Within r2SCAN+rVV10, the (010) surface of Cs2NaGaAs2 in Ibam is found to have a surface semilocal ionisation energy of 1.72 eV and a surface semilocal electron affinity of 0.16 eV. CsCuKLiTe2(001) surface in No. 115 was studied in DFT (r2SCAN), where its surface semilocal ionisation energy equals 1.35 eV and its surface semilocal electron affinity equals -0.05 eV. Within r2SCAN+rVV10, the (01-15) surface plane of mercury palladium fluoride (HgPdF6) in No. 148 (remark: a learned potential puts a cut that couldn't be used 0.15 J/m² lower) is found to have a surface semilocal ionisation energy of 9.04 eV and a surface semilocal electron affinity of 6.93 eV. Cd2SeTe(110) surface in No. 122 was studied in DFT (r2SCAN), where its surface semilocal ionisation energy equals 5.70 eV and its surface semilocal electron affinity equals 4.67 eV.